A 2D slab of HfSe<sub>8</sub>Sn<sub>3</sub> (P-3m1) (2-layer slab) was studied in SevenNet-l3i5+D3(BJ) (machine-learned potential), where its cleavage energy equals 0.4 J/m². KMgP (P4/nmm) was studied in r2SCAN meta-GGA, where its calculated electronic band gap equals 2.4 eV. MgHgS2 (P-4m2) was studied in PET-MAD-S 1.6+D3(BJ) (machine-learned potential), where its arithmetic mean of the Voigt and Reuss shear moduli equals 15.95 GPa, its VRH Young's modulus equals 43.90 GPa, its single-crystal elastic constant C11 equals 87.79 GPa, its single-crystal elastic constant C12 equals 39.81 GPa, its single-crystal elastic constant C13 equals 53.06 GPa and its single-crystal elastic constant C33 equals 64.66 GPa. Within r2SCAN meta-GGA, Na4HfMo4O16 (I41/a) is found to have a formation energy from the elements of -2.4 eV per atom. chalcopyrite LiInSe2 (I-42d) was studied in DFT (PBE), where its magnetization M equals 0.0 Bohr magnetons per atom. Within HSE06 hybrid DFT, Ca2TiO4 (I4/mmm) is found to have a calculated electronic band gap of 3.4 eV. Within r2SCAN+rVV10, ClScTe (C2/m) is found to have a magnetization M of 0.0 Bohr magnetons per atom. Within DFT (PBEsol), Al<sub>2</sub>GaN<sub>3</sub> (Cm) (ordering with Cm symmetry, 44% of pairs unlike) is found to have an atomic volume of 11 Å3/atom. K<sub>2</sub>Na<sub>2</sub>Se<sub>4</sub>Si (P-4) was studied in r2SCAN+rVV10, where its magnetization M equals 0.0 Bohr magnetons per atom. As<sub>2</sub>Au<sub>3</sub>CsRb<sub>2</sub> (R-3m) was studied in HSE06 hybrid DFT, where its calculated electronic band gap equals 1.7 eV. Within DFT (PBEsol), Li2O (Fm-3m) is found to have a min. optical phonon freq. at Γ (imag. as negative) of 450.6 cm⁻¹. Within DFT (PBEsol), Hf3ZrN4 (P-6m2) is found to have a single-crystal elastic constant C33 of 561.7 GPa, a single-crystal elastic constant C44 of 136.4 GPa, a Poisson's ratio (Hill) of 0.243, a polycrystalline longitudinal sound velocity of 6.398 km s⁻¹, a transverse acoustic velocity v<sub>T</sub> in polycrystalline form of 3.730 km s⁻¹ and an elastic-constant Debye temperature T<sub>D</sub> of 545.6 K. Within r2SCAN+rVV10, Tl4BaSnTe4 (R-3m) is found to have an atomic volume of 36 Å3/atom. HgOTe<sub>2</sub>Ti<sub>2</sub> (P4/mmm) (double counting: fixed, kelvin: 600) was studied in PBEsol+DMFT at 600 K with a fixed double counting, where its spectral weight on magnetic ions normalised to the total at the poorer edge of the DMFT energy gap, assigned 0 if there is no gap or a broad band sets it equals 0.0 %. MgZn2-type KPb<sub>2</sub> was studied in linear response in PBEsol, where its electron-phonon coupling strength equals 0.63. CaMg<sub>2</sub>Sb<sub>2</sub> (P-3m1) ((0001)-plane biaxial strain: -0.75%) was studied in DFT (PBEsol), where its static ε<sub>r</sub> equals 17.